DFT results

Formula	Space group	Case	Functional	Remark	Energy of substitution [eV]
CuAg<sub>2</sub>	P-3m1	Ag-site Pb (PbAg) (site 2 of 3), on 1 of 24 sublattice sites	HSE06	doubtful	0.4